Calculated properties

Li₅TlO₄ (space group P4₂/nmc) by r2SCAN => electron effective mass in the ab plane 0.56 m₀, m_e*[001] 0.57 m₀
BaCa₂P₂ (101̄0) (space group P3̄m1), half a plane of Ba termination above CaP by r²SCAN+rVV10 => out-of-plane displacement of outer barium atoms (positive away from the slab centre) -0.31 Å
HfZr₂C₂ (101̄) (space group C2/c) by r2SCAN => surface energy 1.81 J m-2
CaYAgTe₃ (space group Pnma), absolute temperature 300 K by r²SCAN+rVV10 => phononic part of the thermal conductivity 1.3 W/(m K), phonon thermal conductivity of the isotopically pure crystal 1.3 W/(m K), lattice thermal conductivity κ_L for 100 nm grains 0.92 W/(m K), phonon thermal diffusivity 0.98 mm²/s, volumetric heat capacity at constant volume 1.36 MJ/(m³ K), heat-capacity-weighted mean anharmonic linewidth relative to frequency (%) 3.5
Ag₂CoSnS₄ (space group I4̄) by PBEsol => largest on-site spin moment 1.904 Bohr magnetons
BaSrLaTaO₆ (space group R3) by r2SCAN => ε(0) 33.0
Sr₃Ge₅ (space group P6̄2m) by r2SCAN => cell volume per atom 26.9 Å3/atom
Na₃MnSiO₄(CO₃) (space group P2₁/m) by r²SCAN+U => calculated direct band gap 1.98 eV